Computed values

Ba2Ir3PtSn4 (space group P4mm)
functional: PBE
total magnetic moment: 0.00 μB/formula unit

Mg₂Ga₂PN₅ (space group Cm, No. 8)
functional: r2SCAN+rVV10
total magnetic moment: 0.00 μB/formula unit

Ba2YHfO6 (space group Fm-3m)
functional: r²SCAN
total magnetic moment: 1.0 μB/formula unit

Rb₃Pd₂CuTe₂ (space group C2/m, No. 12)
functional: r²SCAN
total magnetic moment: 0.00 μB/formula unit

BaBi2MgO6 (space group R3)
functional: HSE06
total magnetic moment: 0.00 μB/formula unit

AlSb₃O₆ (space group Cmc2₁, No. 36)
functional: r2SCANh
total magnetic moment: 0.00 μB/formula unit

Ta₂ReOs (space group Fm3̄m, No. 225)
functional: PBE
total magnetic moment: 0.00 μB/formula unit

Eu₂O₂Te (space group P3̄m1, No. 164)
functional: LDA (VWN)
remark: another spin order may be lower
total magnetic moment: 12.57 μB/formula unit

Tc₃CO (space group P3̄m1, No. 164)
functional: r²SCAN
total magnetic moment: 0.00 μB/formula unit

LiCu₄As₂ (space group R3̄m, No. 166)
functional: r²SCAN
total magnetic moment: 0.00 μB/formula unit

iron tetrafluoride (FeF₄) (space group Cmcm, No. 63)
functional: r2SCAN+U
total magnetic moment: 0.00 μB/formula unit

Al₇Te₁₀ (space group R32, No. 155)
functional: r2SCAN+rVV10
total magnetic moment: 0.00 μB/formula unit

CaY₂Te₄ (space group P2/m, No. 10)
functional: r2SCANh
total magnetic moment: 0.00 μB/formula unit

CoFeNi (space group P3m1, No. 156)
functional: PBEsol
remark: another spin order may be lower
total magnetic moment: 4.70 μB/formula unit

epsilon-VO(PO4) (space group Cc)
functional: r²SCAN
total magnetic moment: 0.00 μB/formula unit

CoPt₃ (space group P6₃/mmc, No. 194)
functional: PBE
total magnetic moment: 3.02 μB/formula unit

MnFe₂Ni₃ (space group P4/mmm, No. 123)
functional: PBE
remark: another spin order may be lower
total magnetic moment: 8.82 μB/formula unit

ZnTi(BO₃)₂ (space group R3̄, No. 148)
functional: r²SCAN
total magnetic moment: 0.00 μB/formula unit

La₂Al₁₇ (space group R3̄m, No. 166)
functional: r2SCAN+rVV10
total magnetic moment: 0.00 μB/formula unit

BaCaMg2P2F2 (space group P4/nmm)
functional: r²SCAN
total magnetic moment: 0.00 μB/formula unit

güggenite (Cu₂MgO₃)
functional: r²SCAN
total magnetic moment: 0.00 μB/formula unit

Na₂Ge₃P₃ (space group C2/m, No. 12)
functional: r²SCAN
total magnetic moment: 0.00 μB/formula unit

SnVSe₂Te₂ (space group P3m1, No. 156)
functional: rVV10
remark: another spin order may be lower
total magnetic moment: 0.98 μB/formula unit

LiSc(CN₂)₂ (space group P2/m, No. 10)
functional: r2SCAN+rVV10
total magnetic moment: 0.00 μB/formula unit

GdFeO3 (space group Pnma)
functional: HSEsol
remark: in its own antiferromagnetic order
total magnetic moment: 0.00 μB/formula unit

Sr4S3 (space group I-43d)
functional: r²SCAN
total magnetic moment: 2.00 μB/formula unit

YbPtP (space group P6̄m2, No. 187)
functional: r²SCAN
total magnetic moment: 0.00 μB/formula unit

CsFePO₄·6H₂O (space group Imm2, No. 44)
functional: r2SCAN+U
total magnetic moment: 4.0 μB/formula unit

ScAu₂In (space group P2/m, No. 10)
functional: r²SCAN
total magnetic moment: 0.00 μB/formula unit

TcNiSi₂ (space group C2, No. 5)
functional: r²SCAN
total magnetic moment: 0.00 μB/formula unit

Rb₄CdW₂O₆F₆ (space group R3̄m, No. 166)
functional: r2SCAN+rVV10
total magnetic moment: 0.00 μB/formula unit

Ca₂FeRuB₂ (space group P4̄m2, No. 115)
functional: r2SCAN+rVV10
total magnetic moment: 1.99 μB/formula unit